crystal	symmetry	system	theory	remark	result	experiment
Ba2CeSnO6	Fm-3m	-	r²SCAN	-	Ba 5p PDOS per atom integrated over occupied states 5.9; barycentre of the filled part of the Ba 5p band referenced to the valence band edge E_v -10.83 eV; Ce 5d PDOS per atom integrated over occupied states 1.6; barycentre of the filled part of the Ce 5d band referenced to the valence band edge E_v -2.34 eV; Ce 4f PDOS per atom integrated over occupied states 0.9; barycentre of the filled part of the Ce 4f band referenced to the valence band edge E_v -1.06 eV	-
KZrO3	C2/m	-	MACE-MPA-0+D3(BJ) (machine-learned potential)	-	atomic volume 14.8 A^3/atom	-
C12H9Cl5FeN3P3	P2_1/m	-	r²SCAN+rVV10	-	⟨q_Bader⟩(Fe) 0.84 e; ⟨q_Bader⟩(C) -0.19 e; ⟨q_Bader⟩(P) 3.36 e; ⟨q_Bader⟩(N) -2.13 e; ⟨q_Bader⟩(Cl) -0.62 e	-
B2 NiMn	Pm-3m	+4.5% uniaxial strain along [001], other dimensions held	r²SCAN+SOC	-	computed band gap E_g 0.00 eV	unstrained NiMn (L1_0, P4/mmm): band gap 0 eV (a metal, no gap)
ScPd	Pm-3m	(221) surface	r²SCAN	-	electron work function 3.44 eV	-
BaCuS3	P21	-	r²SCAN+rVV10	-	reflectivity (450 nm) 17 %; reflectivity (550 nm) 17 %; reflectivity (633 nm) 14 %; reflectivity (650 nm) 13 %	-
Co2Pd	Pnma	-	r²SCAN	-	EFG V_zz (Pd) 0.99 ×10²¹ V/m²; (V_xx − V_yy)/V_zz at the Pd site 0.35; modulus of the palladium nuclear quadrupole coupling e²Qq/h 15.8 MHz; position of the highest-frequency peak in the palladium NQR spectrum 4.62 MHz	-
a-C19H16O7Si58 (ρ = 2.292 g/cm³)	-	-	r²SCAN+rVV10	a learned potential made the glass	300 K min. thermal conductivity (Cahill-Pohl) 1.3 W/(m K); Cahill-Pohl minimum thermal conductivity at high temperature 1.6 W/(m K); longitudinal elastic wave speed 7.61 km/s; shear wave speed 4.62 km/s	-
Bi10Se3	R-3m	Cl substituting for Se (3-fold site), 1 in 12	DFT-LDA	doubtful: it includes the strain energy of another functional's geometry	substitution energy E_sub -0.55 eV	-
Y2Ir2Zn	Immm	-	GGA-PBEsol	-	density of states N(E) averaged over approximately E_F ± 0.2 eV 0.500 states/eV per atom; Voigt–Reuss–Hill shear modulus 44.34 GPa; Young's modulus (Voigt–Reuss–Hill average) 119.7 GPa; unscreened plasma energy averaged over polarisation directions 3.911 eV; ρ_0λ averaged over transport directions 16.27 10⁻¹⁶ Ω m²; Hill-averaged Poisson ratio 0.350	-
hexagonal NdGa2(0001)/orthorhombic NaAlF4(010) junction	-	-	r²SCAN+rVV10	this method failed a lab check: work of separation	work of separation 0.390 J/m2	-
hexagonal La2O3	P-3m1	interstitial H next to interstitial O	HSE	the host may rearrange around H_i–O_i(-3); H_i–O_i(-3) may not be converged	(-/3-) charge transition level above the VBM 3.68 eV; (-/3-) charge transition level below the CBM 1.63 eV	-